Ta2PtAl (Immm, orthorhombic)
functional: r²SCAN
incompressibility: 204 GPa

CoNi5In2 (I4/mmm, tetragonal)
functional: r²SCAN
incompressibility: 152 GPa

ScFe3Ge2 (P6_3/mmc, hexagonal)
functional: r²SCAN
incompressibility: 109 GPa

LiMgTlO3 (Imm2, orthorhombic)
functional: PBEsol
incompressibility: 104 GPa

BiCuP2Se6 (R-3, rhombohedral)
functional: r2SCAN+rVV10
incompressibility: 28 GPa

A15 W3Si (Pm-3n, cubic)
functional: r²SCAN
incompressibility: 298 GPa

C9H10HoNO9 (P-1)
functional: r2SCAN+rVV10
incompressibility: 22 GPa

Y8GeTe4Se3 (R-3m, rhombohedral)
functional: r2SCAN+rVV10
incompressibility: 73 GPa

Ti3Fe2Ga (P4/mmm)
functional: HSE06
incompressibility: 175 GPa

Sc3CoIr2 (P-3m1)
functional: r²SCAN
incompressibility: 151 GPa

Pr3CuSi3 (Imm2, orthorhombic)
functional: r2SCAN+rVV10
incompressibility: 83 GPa

AgZn2GaS4 (Pmn2_1, orthorhombic)
functional: r2SCAN+rVV10
incompressibility: 77 GPa